DFT results

Y6AsTe3S2 (C2/m)
functional: r2SCAN+rVV10
band centre from the Fermi level (filled shells, Te 5s): -12.49 eV
electrons per atom (filled shells, Te 5p): 4.6
band centre from the Fermi level (filled shells, Te 5p): -4.07 eV
electrons per atom (filled shells, S 3p): 4.6
band centre from the Fermi level (filled shells, S 3p): -5.56 eV

La3Zn2As6 (C2/m)
functional: DFT (r2SCAN)
band centre from the Fermi level (filled shells, As 4s): -10.71 eV
electrons per atom (filled shells, As 4p): 3.7
band centre from the Fermi level (filled shells, As 4p): -2.70 eV

Tl4VSe4 (I-42m)
functional: r2SCAN+rVV10
band centre from the Fermi level (filled shells, Se 4p): -3.06 eV

ordered Sn2SbTe0.5Se0.5 (Fmm2)
functional: r2SCAN+rVV10
band centre from the Fermi level (filled shells, Se 4p): -3.51 eV

Mg2InTi3S8 (R-3m)
functional: DFT (r2SCAN)
band centre from the Fermi level (filled shells, S 3p): -3.68 eV

Ag2BiSbTe4 (I-4m2)
functional: r2SCAN+rVV10
band centre from the Fermi level (filled shells, Sb 5s): -9.20 eV
electrons per atom (filled shells, Sb 5p): 2.8
electrons per atom (filled shells, Te 5s): 1.9
band centre from the Fermi level (filled shells, Te 5s): -11.31 eV
electrons per atom (filled shells, Te 5p): 4.4
band centre from the Fermi level (filled shells, Te 5p): -2.91 eV

Ag12Sb4S13 (I-43m)
functional: DFT (r2SCAN)
band centre from the Fermi level (filled shells, S 3p): -2.87 eV

BaCoAm2S5 (I4/mcm)
functional: DFT (r2SCAN)
band centre from the Fermi level (filled shells, Am 5f): -0.77 eV
electrons per atom (filled shells, S 3p): 4.7
band centre from the Fermi level (filled shells, S 3p): -2.81 eV

Y4BiAs2Te (P2/m)
functional: r2SCAN+rVV10
band centre from the Fermi level (filled shells, As 4s): -11.27 eV
electrons per atom (filled shells, As 4p): 4.0
band centre from the Fermi level (filled shells, As 4p): -3.22 eV
electrons per atom (filled shells, Te 5s): 1.6
band centre from the Fermi level (filled shells, Te 5s): -12.45 eV
electrons per atom (filled shells, Te 5p): 4.6

In3TeSe3 (R-3)
functional: r2SCAN+rVV10
band centre from the Fermi level (filled shells, Te 5p): -3.47 eV
electrons per atom (filled shells, Se 4p): 4.5
band centre from the Fermi level (filled shells, Se 4p): -3.33 eV